Crystal, Symmetry, Functional, "Upper-to-lower edge frequency ratio of the lowest phonon band gap (machine-learning potential, 1 if no gap)", Zero-point energy from a machine-learned potential [meV per atom], MLIP vibrational entropy S_vib at 298 K [J/(mol K)]
SrRu2S5, Cmc21, "PET-MAD, harmonic, on a structure that the potential relaxed and DFT didn't", 1, 45.9, 197.6
Mg28CdZn2SnO32, I4/mmm, "a learned potential, harmonic, on a structure that the potential relaxed and DFT didn't", 1, 69.2, 992
Ba9Sn5Br16, R-3m, "a learned potential, harmonic, on a structure that the potential relaxed and DFT didn't", 1, 16.3, 1458
Ag2InAlSe4, I-4, "a learned potential, harmonic, on a structure that the potential relaxed and DFT didn't", 1.11, 28.4, 320.0
In2SbTe, P4/mmm, "a learned potential, harmonic, on a structure that the potential relaxed and DFT didn't", 1, 16.3, 192.8
ZrB3, P-3m1, "PET-MAD, harmonic, on a structure that the potential relaxed and DFT didn't", 1.02, 94.8, 47.2
ScCo2, Fd-3m, "a learned potential, harmonic, on a structure that the potential relaxed and DFT didn't", 1, 35.6, 87.3
SrMg4O5, Pmmn, "PET-MAD, harmonic, on a structure that the potential relaxed and DFT didn't", 1, 66.5, 168
V2AuGe, I4/mmm, "PET-OMat, harmonic, on a structure that the potential relaxed and DFT didn't", 1.03, 31.1, 134.0
SrLa2ZnO5, P21/c, "a learned potential, harmonic, on a structure that the potential relaxed and DFT didn't", 1.03, 50.4, 225.0
LaHfNbO5, Pca21, "PET-MAD, harmonic, on a structure that the potential relaxed and DFT didn't", 1.03, 61.4, 165.6
Hf3Ni2Si3, Cmcm, "a learned potential, harmonic, on a structure that the potential relaxed and DFT didn't", 1.35, 41.3, 226.4
ErH2(BH4), Pban, "PET-OMat, harmonic, on a structure that the potential relaxed and DFT didn't", 1.34, 181.5, 88.8
dipotassium hexafluoromanganate (K2MnF6), Fm-3m, "a learned potential, harmonic, on a structure that the potential relaxed and DFT didn't", 1.33, 51.1, 251.1
ErHf2Sn, Cmcm, "a learned potential, harmonic, on a structure that the potential relaxed and DFT didn't", 1, 20.9, 167.2
BaZr5O11, P21/c, "a learned potential, harmonic, on a structure that the potential relaxed and DFT didn't", 1.05, 65.3, 338